First-principles data

Crystal	Space group	Case	Theory	Cell volume per atom [A^3/atom]
chalcopyrite CdSiSb2	-	-	WC	29.6
Cs2CoS2F	P-3m1	+1.5% strain applied along the [0001] axis	DFT-LDA	20.7
LaScO2S	P4mm	-	r²SCAN	18.4
FePoBr6	P-1	-	r2SCAN+U+rVV10	32.0
Al2Te2O9	R-3c	-	r²SCAN	9.8
Lu7ZrNiCuGe6	P-1	-	r²SCAN	20.4
Ba2CaSrTaNbO9	P3m1	-	GGA-PBEsol	15.2
La2ThScNi4	Pm	-	r²SCAN	20.6